Simulation summary

At the AM05 level, cubic RhMn₃ [Pm-3m] (+2.25% biaxial strain in the (001) plane) shows a net magnetization of 0.00 μ_B/atom.

At the r2SCAN meta-GGA level, tetragonal SiO₂ (silicon dioxide) [I-42d] shows a F_vib including zero-point energy at 50 K of 105 meV atom⁻¹, a F_vib including zero-point energy at 100 K of 104 meV atom⁻¹, a F_vib including zero-point energy at 200 K of 98 meV atom⁻¹, a F_vib including zero-point energy at 298 K of 86 meV atom⁻¹, a F_vib including zero-point energy at 600 K of 22 meV atom⁻¹ and a F_vib including zero-point energy at 1000 K of -112 meV atom⁻¹.

At the r2SCAN meta-GGA level, a (11-20) slab of rhombohedral Sn₃Li₄O₈ [R-3m] shows a surface energy per unit area of 0.35 J m⁻².

At the r2SCAN meta-GGA level, CsCl-type RhSc shows a plasma energy of 4.55 eV, a root-mean-square Fermi velocity of 6.99 ×10⁵ m/s and a figure of merit ρ0λ of 17.4 ×10⁻¹⁶ Ω m².

According to r2SCAN meta-GGA, orthorhombic InScMnS₃ [Cmcm] has a bulk/shear modulus ratio of 1.36, a vl of 3.71 km s⁻¹, a transverse speed of sound of 2.26 km s⁻¹, a mean sound speed of 2.50 km s⁻¹, a θ_Debye of 265 K and a glass limit of κ_lat of 0.58 W/m-K.

According to r2SCAN+U+rVV10, trigonal Mn₃Rb₆Br₁₄ [P3] has a dNN(Mn–Br) of 2.49 Å and a dNN(Rb–Br) of 3.34 Å.

According to G0W0 with spin-orbit coupling, CsCd2I5 [P21/m] has a calculated bandgap of 3.87 eV.

According to r2SCAN+U+rVV10, monoclinic PdMn₂O₆ [C2/m] has a dNN(Mn–O) of 1.90 Å and a dNN(Pd–O) of 1.99 Å.